Hf4C2AsS [P-6m2]
functional: SevenNet-l3i5 (machine-learned potential)
cell volume: 123.8 Å³
number of atoms in the cell: 8

YAu3 [Pm-3m]
functional: LDA
cell volume: 76.49 Å³
number of atoms in the cell: 4

Mg2Pb [Fm-3m]
functional: r2SCAN+D3(BJ)
cell volume (Z = 4): 310.6 Å³

BaCuZnF7 [P2_1/c]
functional: r²SCAN
cell volume (40 atoms): 517.6 Å³

Zr2Sb2S7 [P-3m1]
functional: r2SCAN+rVV10
cell volume: 260.0 Å³
number of formula units Z: 1

Ba2MnO3 [C2/c]
functional: r²SCAN
cell volume (Z = 8): 836.6 Å³

Pd4Hg3 [Immm]
functional: PBEsol
cell volume (Z = 2): 232.5 Å³

Ba3Ga2Ge3 [Cmcm]
functional: r²SCAN
cell volume: 917.1 Å³
number of atoms in the cell: 32

C14H24Sn2 [C2/m]
functional: PET-OMAD-S+D3(BJ) (machine-learned potential)
cell volume: 810.7 Å³
number of atoms in the cell: 80

Ba6BiB3S12 [P2_1/c]
functional: LDA
cell volume (Z = 4): 2084 Å³

CuMgAuSiTe4 [I-4]
functional: HSE06+D3
cell volume (Z = 2): 442.1 Å³

In3AlAs3Sb [Pmm2]
functional: HSE06
cell volume: 227.2 Å³
number of formula units Z: 1

LaYAlGa [I-4m2]
functional: r²SCAN
cell volume (Z = 2): 201.1 Å³

Pb2SeTe [P4/mmm]
functional: PBEsol
cell volume: 124.3 Å³
number of formula units Z: 1

La4ZnAg5 [Amm2]
functional: PET-MAD-S 1.6 (machine-learned potential)
cell volume: 516.5 Å³
number of formula units Z: 2

Sr2ZrAlO6 [Fm-3m]
functional: r²SCAN
cell volume: 498.9 Å³
number of atoms in the cell: 40

Al4InGaN6 [Cm]
functional: PET-MAD-S 1.6 (machine-learned potential)
cell volume: 271.5 Å³
number of formula units Z: 2
volume per atom: 11.31 Å³

Ce3CuS6 [Cmc2_1]
functional: r²SCAN
cell volume: 931.6 Å³
number of formula units Z: 4

Rb2ZnGeTe4 [I-42m]
functional: optB86b-vdW
cell volume: 535.5 Å³
number of atoms in the cell: 16

Y4Pt3Ga [Pmm2]
functional: r²SCAN
cell volume: 179.9 Å³
number of atoms in the cell: 8

In5AlSb6 [P3m1]
functional: PBE
cell volume (Z = 1): 425.3 Å³

Cs3Rb3Cl2Br4 [C2]
functional: MACE-MPA-0 (machine-learned potential)
cell volume: 1061 Å³
number of formula units Z: 2
volume per atom: 44.20 Å³

GaAl3N3Sb [P3m1]
functional: rVV10
cell volume (8 atoms): 120.3 Å³
volume per atom: 15.04 Å³

ReF4 [I4/mmm]
functional: optB86b-vdW
cell volume: 123.9 Å³
number of formula units Z: 2
volume per atom: 12.39 Å³

Ta4MoRuC2N4 [Cm]
functional: PET-OMAD-S (machine-learned potential)
cell volume (24 atoms): 273.1 Å³
volume per atom: 11.38 Å³

Cu3Bi [Fm-3m]
functional: PET-MAD-S 1.6 (machine-learned potential)
cell volume (16 atoms): 254.4 Å³

Na2TlFeF6 [R3]
functional: r2SCAN+U
cell volume (hexagonal axes): 451.8 Å³
number of atoms in the cell: 30
volume per atom: 15.06 Å³

Ra2PdAu [P2_1/m]
functional: r²SCAN
cell volume: 277.3 Å³
number of formula units Z: 2

B2 RuNb
functional: PBE
cell volume (2 atoms): 31.97 Å³

BiF5 [I4/m]
functional: PET-OMat-S+D3(BJ) (machine-learned potential)
cell volume: 188.1 Å³
number of formula units Z: 2
volume per atom: 15.67 Å³

BaBe2P2 [I4/mmm]
functional: r²SCAN
cell volume (Z = 2): 181.0 Å³
volume per atom: 18.10 Å³

La2Bi [I4/mmm]
functional: PBEsol
cell volume: 391.9 Å³
number of atoms in the cell: 12